First-principles data

According to r2SCAN, monoclinic LiCu3AlSbO6 (space group C2/c, #15) has a cell volume of 529.4 Å³ and a number of formula units Z of 4.